| formula | symmetry | theory | bulk modulus [GPa] |
|---|---|---|---|
| Ba3Sr5MnTi7O24 | Cm | r2SCAN+U | 145 |
| AlCo3Hf2 | R-3m | PET-OMat-S (machine-learned potential) | 166 |
| As4Ba2Si | I-42d | DFT-r2SCAN | 45 |
| SeTeZn2 | Cm | DFT-PBEsol | 37 |